Q: What does r2SCAN meta-GGA give for La12Al5Sn (Immm)?
A: The electrons per atom (filled shells, La 5d) is 2.1, the band centre from the Fermi level (filled shells, La 5d) is -1.14 eV, the electrons per atom (filled shells, La 4f) is 0.1, the band centre from the Fermi level (filled shells, La 4f) is -0.77 eV, the electrons per atom (filled shells, Al 3p) is 2.1 and the band centre from the Fermi level (filled shells, Al 3p) is -1.24 eV.

Q: What does r2SCAN meta-GGA give for Ba5Nb5O14 (P2/m)?
A: The electrons per atom (filled shells, Ba 5p) is 5.9, the band centre from the Fermi level (filled shells, Ba 5p) is -13.87 eV, the electrons per atom (filled shells, Nb 4d) is 3.0, the band centre from the Fermi level (filled shells, Nb 4d) is -4.62 eV, the electrons per atom (filled shells, O 2p) is 5.0 and the band centre from the Fermi level (filled shells, O 2p) is -5.68 eV.

Q: What does r2SCAN meta-GGA give for FLaO (Pnma)?
A: The electrons per atom (filled shells, F 2p) is 5.5 and the band centre from the valence band top (filled shells, F 2p) is -3.77 eV.

Task: estimate the r2SCAN+U result for AcNpO6Sc (P-31c).
Answer: electrons per atom (filled shells, Np 6d) 1.6, band centre from the valence band top (filled shells, Np 6d) -3.30 eV, electrons per atom (filled shells, Np 5f) 3.5, band centre from the valence band top (filled shells, Np 5f) -1.44 eV, electrons per atom (filled shells, O 2p) 4.6 and band centre from the valence band top (filled shells, O 2p) -2.13 eV